First-principles data

## HoScO3 (Pnma)
r2SCAN shifted to the HSE06 gap results
refractive index at 589 nm (along a): 2.04
refractive index at 589 nm (along b): 1.99
refractive index at 589 nm (along c): 2.04